First-principles data

Q: What does HSE06 + spin-orbit coupling give for Si0.75Ge0.25/Si0.90625Sn0.09375 on Si0.75Ge0.25(110)?
A: The calculated band gap of Si₀.₇₅Ge₀.₂₅ is 1.035 eV.

Task: estimate the HSE06 + spin-orbit coupling result for the In₀.₁₈₇₅Al₀.₆₂₅Ga₀.₁₈₇₅N/GaN heterojunction on a (0001) GaN substrate.
Answer: calculated band gap of In₀.₁₈₇₅Al₀.₆₂₅Ga₀.₁₈₇₅N 3.664 eV and calculated band gap of GaN 3.223 eV